First-principles data

According to r2SCAN, Sc2Ti2SbAs [I4mm] has a sizes of spin moments (with spin-orbit coupling, Ti) of 0.71 μB. At the r²SCAN+U+rVV10 level, FeSn2F6 [P-1] shows a sizes of spin moments (with spin-orbit coupling, Fe) of 3.46 μB. At the r²SCAN+rVV10 level, Br1 Cl2 Pu1 [Cc, #9] shows a sizes of spin moments (with spin-orbit coupling, Pu) of 4.54 μB and a net spin moment (with spin-orbit coupling) of 4.86 μB per formula unit. At the r2SCAN level, Au1 Co3 Sc4 [P4/mmm, #123] shows a sizes of spin moments (with spin-orbit coupling, Sc) of 0.25 μB and a net spin moment (with spin-orbit coupling) of 2.09 μB per formula unit.